Computed values

Formula; Space group; System; Functional; Result
trigonal Zr2HfSiC4; P3m1, No. 156; (11-20) slab, thickness t = 5.2 Å; DFT-HSE06; computed E_g (direct) 0.683 eV
monoclinic SnNb2O6(100) covered by 4H SiC(11-20); -; -; r2SCAN+rVV10; "ideal work of separation 1.14 J m⁻²; shortest nearest-neighbour distance across the interface 1.79 Å; interface dipole (ID) 1.28 eV"
monoclinic Pb2NaSbBr8; P2/m, No. 10; -; r2SCAN shifted to the HSE06 gap + spin-orbit coupling; "computed optical absorption onset relative to E_g 0.48 eV; lowest photon energy with direct absorption coefficient α_dir ≥ 10 μm⁻¹ 2.71 eV; α_direct at λ = 589 nm 0.00 per μm; ideal solar cell efficiency for a 0.5 μm thick absorber with direct absorption only 7.2 %"
monoclinic TaPtF6; C2/m, No. 12; (100) biaxial strain, ε = -2.4%; DFT (LDA); V/N 13.4 Å3/atom